Simulation summary

Within r²SCAN+rVV10, ErS2Tl (R-3m) is found to have a constant-volume heat capacity at 50 K of 40.0 J/(mol K), a constant-volume heat capacity at 100 K of 67.6 J/(mol K), a constant-volume heat capacity at 200 K of 88.8 J/(mol K), a constant-volume heat capacity at 298 K of 94.4 J/(mol K), a constant-volume heat capacity at 600 K of 98.4 J/(mol K) and a constant-volume heat capacity at 1000 K of 99.2 J/(mol K).
Within r2SCAN meta-GGA, Co2AlSi (Fm-3m) is found to have an energy above the convex hull of 0.0 meV per atom, an atomisation energy per atom of 4.95 eV/atom, a DOS at the Fermi level of 0.25 per eV per atom, a Sommerfeld constant without mass enhancement of 2.32 mJ/(mol K²) and a density ρ of 6.65 g/cm3.
Within r2SCAN meta-GGA, B4Co4Lu (P42/nmc) is found to have an energy above the convex hull of 0.0 meV per atom, a DOS at the Fermi level of 0.33 per eV per atom, a Sommerfeld constant without mass enhancement of 7.02 mJ/(mol K²) and a density ρ of 8.91 g/cm3.
As4HfNi2Pd2TiZr (Pm) was studied in r2SCAN meta-GGA, where its energy above the convex hull equals 29 meV per atom, its atomisation energy per atom equals 4.97 eV/atom, its DOS at the Fermi level equals 0.15 per eV per atom, its Sommerfeld constant without mass enhancement equals 3.8 mJ/(mol K²), its density ρ equals 8.65 g/cm3 and its E_form (SOC) equals -0.812 eV/atom.
Within r2SCAN meta-GGA, O2SrZn (P3121) is found to have a constant-volume heat capacity at 50 K of 20.8 J/(mol K), a constant-volume heat capacity at 100 K of 45.2 J/(mol K), a constant-volume heat capacity at 200 K of 72.8 J/(mol K), a constant-volume heat capacity at 298 K of 84.4 J/(mol K), a constant-volume heat capacity at 600 K of 95.2 J/(mol K) and a constant-volume heat capacity at 1000 K of 98.0 J/(mol K).
Within r2SCAN meta-GGA, o-C3Fe7 (Pnma) is found to have an energy above the convex hull of 189 meV per atom, an atomisation energy per atom of 5.36 eV/atom, a DOS at the Fermi level of 0.46 per eV per atom, a Sommerfeld constant without mass enhancement of 10.8 mJ/(mol K²) and a density ρ of 7.78 g/cm3. Experiment gives C3Fe7 (phase not stated) a density of 7.61 g/cm³ (ferromagnetic, powder X-ray diffraction).
Dy3Ni6Al2 (Im-3m) was studied in r2SCAN meta-GGA, where its energy above the convex hull equals 0.0 meV per atom, its DOS at the Fermi level equals 0.56 per eV per atom, its Sommerfeld constant without mass enhancement equals 14.5 mJ/(mol K²) and its density ρ equals 8.56 g/cm3.
B2BeO4 (P-1) was studied in r²SCAN, quasi-harmonic to first order, at constant pressure, with the electrons' part, if any, where its r2SCAN-calculated heat capacity Cp at room temperature equals 80.5 J/(mol K).
CoGaAl (Pnma) was studied in r2SCAN meta-GGA, where its energy above the convex hull equals 95 meV per atom, its atomisation energy per atom equals 3.98 eV/atom, its DOS at the Fermi level equals 0.44 per eV per atom, its Sommerfeld constant without mass enhancement equals 3.09 mJ/(mol K²) and its density ρ equals 5.87 g/cm3.
Bi2MnZr6 (P-62m) was studied in PBEsol+DMFT, where its γ equals 34.281 mJ/(mol K²).
Within r2SCAN meta-GGA, CaZr2Pt2 (I4/mmm) is found to have an energy above the convex hull of 60 meV per atom, an atomisation energy per atom of 5.89 eV/atom, a DOS at the Fermi level of 0.45 per eV per atom, a Sommerfeld constant without mass enhancement of 5.30 mJ/(mol K²), a density ρ of 8.82 g/cm3 and an E_form (SOC) of -0.922 eV/atom.
CuGe3La2Pt4 (P-4m2) was studied in r2SCAN meta-GGA, where its energy above the convex hull equals 8 meV per atom, its atomisation energy per atom equals 5.57 eV/atom, its DOS at the Fermi level equals 0.41 per eV per atom, its Sommerfeld constant without mass enhancement equals 9.6 mJ/(mol K²), its density ρ equals 11.6 g/cm3 and its E_form (SOC) equals -0.943 eV/atom.
PdSi2Zr2 (Immm) was studied in PBEsol+DMFT, where its γ equals 7.170 mJ/(mol K²).
Within PBEsol+DMFT, Ti2CrCo (Fm-3m) is found to have a γ of 16.340 mJ/(mol K²).
La4SSe2Si (P2/m) was studied in r²SCAN+rVV10, where its energy above the convex hull equals 10 meV per atom, its atomisation energy per atom equals 5.77 eV/atom, its DOS at the Fermi level equals 0.41 per eV per atom, its Sommerfeld constant without mass enhancement equals 7.68 mJ/(mol K²) and its density ρ equals 5.72 g/cm3.
spinel Fe2O4Zn (Fd-3m) was studied in r²SCAN+U, where its phonon entropy Sph(50 K) equals 4.9 J/(mol K), its phonon entropy Sph(100 K) equals 25.9 J/(mol K), its phonon entropy Sph(200 K) equals 79.1 J/(mol K), its phonon entropy Sph(298 K) equals 127.4 J/(mol K), its phonon entropy Sph(600 K) equals 233.1 J/(mol K) and its phonon entropy Sph(1000 K) equals 318.5 J/(mol K). As measured, it has a standard entropy of 151.67 J/(mol K).